Computed values

* RbCrI3 (space group C2/m), (1 0 0)-oriented surface, d_slab = 20.4 Å: r²SCAN average nearest-neighbour interatomic distance 2.961 Å, distance between the top and bottom atomic planes of the slab 18.39 Å, separation of the closest pair of atoms 2.753 Å
* MgCuZn2Se4 (space group I-42m), (1 0 0)-oriented surface, d_slab = 14.0 Å: r²SCAN average nearest-neighbour interatomic distance 2.418 Å, distance between the top and bottom atomic planes of the slab 14.41 Å, separation of the closest pair of atoms 2.369 Å
* RhNbO4 (space group P2/c), (0 0 1)-oriented surface, d_slab = 12.8 Å: HSE06 average nearest-neighbour interatomic distance 1.915 Å, distance between the top and bottom atomic planes of the slab 11.91 Å, separation of the closest pair of atoms 1.813 Å
* B5N4P (space group I-4), (1 0 0)-oriented surface, d_slab = 12.1 Å: HSE06 average nearest-neighbour interatomic distance 1.541 Å, distance between the top and bottom atomic planes of the slab 11.12 Å, separation of the closest pair of atoms 1.318 Å
* In3Ga2P5 (space group I-4m2), (1 0 0)-oriented surface, d_slab = 4.0 Å: HSE06 average nearest-neighbour interatomic distance 2.389 Å, distance between the top and bottom atomic planes of the slab 2.741 Å, separation of the closest pair of atoms 2.281 Å
* Sc2AsSe (space group P63/mmc), cell parameters taken from Sc2AsTe: r²SCAN average nearest-neighbour interatomic distance 2.797 Å, mean bond length between the Se site and its 6 nearest neighbours 2.927 Å
* HfPdNi (space group I4mm), (100) surface, 8.2 Å film: r²SCAN average nearest-neighbour interatomic distance 2.595 Å, distance between the top and bottom atomic planes of the slab 6.468 Å, separation of the closest pair of atoms 2.501 Å
* AuAg2 (space group C2/m), -2.25% equibiaxial strain in (001), other strain components zero: r²SCAN average nearest-neighbour interatomic distance 2.812 Å, d_min(Ag–first shell) 2.812 Å, maximum distance from Ag to its first-shell neighbors 2.900 Å
* Mg3Y4Co2 (space group P2/m), uniaxial strain ∥ [100]: +1.5%, transverse dimensions constant: r²SCAN average nearest-neighbour interatomic distance 2.776 Å, d_min(Y–first shell) 2.683 Å, maximum distance from Y to its first-shell neighbors 2.899 Å
* LaAuCuGa (space group R3m), cell parameters taken from LaNiCuGa: r²SCAN average nearest-neighbour interatomic distance 2.637 Å, mean bond length between the Au site and its 7 nearest neighbours 2.729 Å
* Hg3Zn5S6Se2 (space group P3m1), +1.6% biaxial strain in the (0001) plane, other dimensions held: r²SCAN average nearest-neighbour interatomic distance 2.426 Å, d_min(Se–first shell) 2.455 Å, maximum distance from Se to its first-shell neighbors 2.638 Å
* VSnS2Se2 (space group Pm), two-dimensional (2D) nanosheet, layer count 1: r²SCAN+D3(BJ) average nearest-neighbour interatomic distance 2.468 Å, geometric thickness (center to center of the outermost atoms) 3.039 Å, lattice constant a 3.516 Å, unit-cell edge length b 6.380 Å
* NiPbO3 (space group R-3): r²SCAN average nearest-neighbour interatomic distance 1.924 Å, lattice constant a 4.906 Å, average distance between Pb and its 6 nearest neighbours 2.737 Å
* La326 (space group I4/mmm), +2.4% equibiaxial strain in (001), other strain components zero: r²SCAN average nearest-neighbour interatomic distance 2.199 Å, d_min(La–first shell) 2.382 Å, maximum distance from La to its first-shell neighbors 2.584 Å
* FeCoNi2B4 (space group Pm), uniaxial strain ∥ [100]: +3%, transverse dimensions constant: r²SCAN average nearest-neighbour interatomic distance 1.963 Å, d_min(Co–first shell) 2.117 Å, maximum distance from Co to its first-shell neighbors 2.187 Å
* NiAgCu2 (space group P2/m), +2% biaxial strain in the (100) plane, other dimensions held: r²SCAN average nearest-neighbour interatomic distance 2.621 Å, d_min(Ni–first shell) 2.621 Å, maximum distance from Ni to its first-shell neighbors 2.721 Å